With r2SCAN+rVV10, we obtain for Rb3CePm2S6 (C2/m, no. 12) a M_tot (excl. Pm 4f) of 1 μB per formula unit and a magnetisation without the promethium 4f contribution of 0.034 T.